Simulation summary

rVV10 predicts that GeTe2 (P21/c) has a density of states N(E) averaged over approximately E_F ± 0.4 eV of 0.344 states/eV per atom.

r²SCAN predicts that ordered TiMo0.5W0.5Ag3Al3 (Fmmm) (+2.4% uniaxial deformation along [010], cell otherwise fixed) has a density of states N(E) averaged over approximately E_F ± 0.4 eV of 0.650 states/eV per atom, an energy relative to the unstrained structure of 5.532 meV/atom and a uniaxial stress σ (positive in tension) of 4.442 GPa.

AM05 gives TaVNbRu (Imma) a density of states N(E) averaged over approximately E_F ± 0.4 eV of 0.670 states/eV per atom.

MS2 predicts that Ta2WAl9 (Fmmm) has a density of states N(E) averaged over approximately E_F ± 0.4 eV of 0.324 states/eV per atom.